| Crystal | Space group | System | Method | Remark | Result |
|---|---|---|---|---|---|
| Cs4CuO2RbS | P4/mmm | - | DFT-PBEsol | - | elastic stiffness constant C33 50.42 GPa; elastic stiffness constant C44 4.95 GPa; VRH Poisson's ratio 0.344; vL (polycrystal) 2.840 km/s; polycrystalline shear wave velocity 1.383 km/s; ΘD (elastic) 144.1 K |
| Ca2CdI6 | P-31m | - | mBEEF | doubtful: it includes the strain energy of another functional's geometry | formation enthalpy -1.53 eV/atom |
| Cu5MgZn2 | P4/mmm | - | DFT-r2SCAN | - | free-carrier plasma frequency 8.52 eV; vF,rms 11.3 ×10⁵ m/s; resistivity–mean free path product (ρλ) 7.80 ×10⁻¹⁶ Ω m²; min. plasma freq. 8.41 eV; plasma frequency along the direction where it is highest 8.58 eV; electrical resistivity times electron mean free path (ρ·λ) for transport along the best axis 7.65 ×10⁻¹⁶ Ω m² |
| C6Mn20W3 | R-3m | - | DFT-r2SCAN | the magnetic order is undecided | magnetic moment 0.00 μB per atom |
| Mo5W3 | P4/mmm | in the W3Cr5 lattice | r²SCAN-L | - | density of states within about 0.2 eV of the Fermi energy 0.485 states/eV per atom |
| SnZnTe2 | P3m1 | - | HSE06+D3(BJ) | - | calculated bandgap 0.24 eV |
| NaO2Ru | C2/m | - | DFT-r2SCAN | - | TMF 570 K; Weiss temperature θW 570 K; magnon bandwidth 527 meV |
| BeCd3S2Te2 | Cm | - | r²SCAN50 | - | calculated minimum direct band gap 3.927 eV |
| NbO4Sc | C2/m | - | DFT-r2SCAN | - | shear modulus G 54.3 GPa; elastic modulus 147 GPa; transverse contraction ratio 0.35; theoretical density 4.08 g/cc; K 166 GPa; AU 1.3 |
| Co5Sb5V4 | I-4 | at T = 300 K | DFT-r2SCAN | - | lattice thermal conductivity κL 12 W/(m K); monoisotopic lattice thermal conductivity 12 W/(m K); phonon thermal conductivity κph in grains of size 100 nm 5.8 W/(m K); thermal diffusivity of the lattice 5.5 mm²/s; heat capacity at constant volume (Cv) 2.25 MJ/(m³ K); heat-capacity-weighted anharmonic linewidth-to-frequency ratio in percent 0.51 |
| α-quartz O2Si | P3221 | Na_i-Mg_Si complex | DFT-HSE06 | the host may rearrange around Mg_Si–Na_i(+1) | charge-state transition level (+/0) referenced to the VBM 1.78 eV; charge-state transition level (+/0) under the CBM 6.00 eV |
| P2/c GdTaO4(001) on Cm AlGa3N4(010) [wurtzite (11-20)] | - | - | r²SCAN+rVV10 | - | ideal work of separation (W_sep) 2.65 J/m2; minimum interfacial distance 1.78 angstrom; interface dipole Δ 0.572 eV |
| Pmc21 ScAlN2(010) [wurtzite (10-10)] on Cmc21 BaZnF4(010) | - | - | r²SCAN+rVV10 with HSE06 band edges | - | valence band lineup (ScAlN2 measured from BaZnF4) 4.71 eV; conduction band lineup (ScAlN2 measured from BaZnF4) 1.76 eV |
| O4SiZr | I41/amd | at T = 300 K | DFT-r2SCAN | - | phonon frequency below which 50% of the heat is carried 110 cm-1; phonon frequency below which 90% of the heat is carried 254 cm-1 |
| H2HfS | Pmn21 | in the HfSeH2 lattice | GW (G0W0@HSE06) | - | calculated bandgap 1.21 eV |
| O2SSeSr2Zn2 | P3m1 | Li_Zn defect, defect on 1c at 2/3, 1/3, 0.26, in the growth limit where it forms most readily | r²SCAN with HSE06 band edges | further charges may be stable | formation energy with the Fermi level at midgap 0.28 eV |
| C26H36N4O6 | P-1 | - | r²SCAN+rVV10 | - | hole mass 13° off the a-axis 13 m₀; effective hole mass along a direction tilted 6° from the normal to the a–b plane 19 m₀ |
| F2LiRb | C2/c | - | DFT-r2SCAN | - | u_rms(Rb) along a at 298 K 0.139 angstrom; root-mean-square displacement of rubidium atoms along b at 298 K 0.139 angstrom; rms thermal displacement of Rb atoms parallel to c at 298 K 0.131 angstrom; u_rms(Li) along a at 298 K 0.123 angstrom; root-mean-square displacement of lithium atoms along b at 298 K 0.132 angstrom; rms thermal displacement of Li atoms parallel to c at 298 K 0.118 angstrom |
| alpha-Sn | - | under biaxial strain of +2.4% in the (001) plane | DFT-PBEsol | - | density of states within about 0.2 eV of the Fermi energy 0.090 states/eV per atom; strain-induced change in total energy 6.236 meV/atom; average in-plane stress (σxx + σyy)/2 (tensile > 0) 1.319 GPa |
| Cl5Cs3Zn | I4/mcm | - | r²SCAN+U, scaled to measurement | - | Mn²⁺ luminescence energy from r2SCAN+U 2.31 eV |
| NiAs-type CoSb | - | - | DFT-r2SCAN | - | √⟨u²⟩ per Cartesian component for Co at 298 K 0.074 angstrom; √⟨u²⟩ per Cartesian component for Sb at 298 K 0.071 angstrom |
| Na2Se2 | P63/mmc | - | r²SCAN+rVV10 | - | √⟨u²⟩ per Cartesian component for Na at 0 K 0.073 angstrom; √⟨u²⟩ per Cartesian component for Se at 0 K 0.051 angstrom |
| O3U | P212121 | - | DFT-r2SCAN | - | shear modulus G 49 GPa; elastic modulus 125 GPa |
| CuMg2O3 | C2/m | at T = 600 K | DFT-r2SCAN | - | frequency ω at which the normalized cumulative κL of 100 nm grains reaches 50% 139 cm-1; frequency ω at which the normalized cumulative κL of 100 nm grains reaches 90% 414 cm-1 |
| B12Ir2Ni11 | C2/m | - | DFT-r2SCAN | - | calculated bandgap 0.00 eV |
| MnPt3Si4Sr2 | P-4m2 | - | DFT-r2SCAN | - | atomic volume 18.4 Å^3/atom |
| CuTe4V2 | Fd-3m | - | r²SCAN+rVV10 | - | occupation n_3d per Cu atom 9.8; centre of gravity of the occupied Cu 3d states with respect to the Fermi energy -2.61 eV; occupation n_3d per V atom 3.8; centre of gravity of the occupied V 3d states with respect to the Fermi energy -1.36 eV; occupation n_5s per Te atom 1.8; centre of gravity of the occupied Te 5s states with respect to the Fermi energy -11.14 eV |
| I4/mcm TiSb2(110) on I-42d SiO2(101) | - | - | r²SCAN+rVV10 | this method failed a lab check: work of separation | ideal work of separation (W_sep) 1.12 J/m2 |
| Y3RhGa3Sn2 | P-62m | - | DFT-r2SCAN | - | shear modulus G 48.2 GPa; elastic modulus 119 GPa; transverse contraction ratio 0.23; theoretical density 6.91 g/cc; K 74.0 GPa; AU 0.64 |
| Cs3H5Zn | I4/mcm | - | DFT-r2SCAN | - | shear modulus G 8.8 GPa; elastic modulus 21.7 GPa; transverse contraction ratio 0.23; theoretical density 3.75 g/cc; K 13.4 GPa; AU 0.19 |
| HgLi2S2Se2Si | Aem2 | - | PBEsol+D3 | doubtful: it includes the strain energy of another functional's geometry | configurational energy (Fmm2 ordering taken as zero) 8.067 meV/atom |
| AlInO6Te | P-31c | electrons | r²SCAN + SOC | - | peak relaxation-time-normalized power factor at 300 K 2.3 ×10¹⁰ W/(m K² s); peak relaxation-time-normalized power factor at 600 K 6.2 ×10¹⁰ W/(m K² s); peak relaxation-time-normalized power factor at 900 K 11 ×10¹⁰ W/(m K² s) |